tetragonal Cl<sub>2</sub>CrFK [P4/mmm] was studied in r²SCAN+U, where its net magnetic moment μ equals 0.00 μB/atom.